Simulation summary

Within r2SCAN meta-GGA, Hf2TiIn (space group I4/mmm) is found to have a density of states at the Fermi level with spin-orbit coupling of 0.67 per eV per atom.
Within r2SCAN meta-GGA, Hf1 Zr3 (space group Imm2, orthorhombic) is found to have a density of states at the Fermi level with spin-orbit coupling of 0.74 per eV per atom and a cohesive energy with SOC of 5.68 eV atom⁻¹.
Within r2SCAN meta-GGA, VW2MoCr (space group P21/m) is found to have a density of states at the Fermi level with spin-orbit coupling of 0.46 per eV per atom.
Ca1 Ir2 O9 Sr3 (space group P2<sub>1</sub>/c, monoclinic) was studied in r2SCAN meta-GGA, where its density of states at the Fermi level with spin-orbit coupling equals 0.21 per eV per atom.
Within r²SCAN+rVV10, Pa1 Pu2 Se6 Tl3 (space group C2/m, monoclinic) is found to have a density of states at the Fermi level with spin-orbit coupling of 0.67 per eV per atom.
Within r2SCAN meta-GGA, TaNbGe (space group Fmmm) is found to have a density of states at the Fermi level with spin-orbit coupling of 0.56 per eV per atom.
Within r²SCAN+rVV10, Ca2SnSb4 (space group P-4m2) is found to have a density of states at the Fermi level with spin-orbit coupling of 0.33 per eV per atom.
La2 Rh1 Te1 (space group R-3m, rhombohedral) was studied in r²SCAN+rVV10, where its density of states at the Fermi level with spin-orbit coupling equals 0.64 per eV per atom.
Within r2SCAN meta-GGA, Au3 Ba2 Sn6 (space group P-62m, hexagonal) is found to have a density of states at the Fermi level with spin-orbit coupling of 0.32 per eV per atom.
Within r2SCAN meta-GGA, Co3 Hf2 Mo1 (space group P6<sub>3</sub>/mmc, hexagonal) is found to have a density of states at the Fermi level with spin-orbit coupling of 0.58 per eV per atom.
Ba2 Sb3 Sn2 (space group C2/m, monoclinic) was studied in r²SCAN+rVV10, where its density of states at the Fermi level with spin-orbit coupling equals 0.21 per eV per atom.
Ga3 Hf3 Ni1 Pd2 (space group P-6, hexagonal) was studied in r2SCAN meta-GGA, where its density of states at the Fermi level with spin-orbit coupling equals 0.20 per eV per atom.